Within rev-vdW-DF2, PbSe (Cmcm) is found to have a unit cell volume (Z = 4) of 229.6 Å³. Within r2SCAN, Li2SO4 (Cmcm) is found to have a unit cell volume (Z = 4) of 271.6 Å³ and a volume per atom of 9.700 Å³.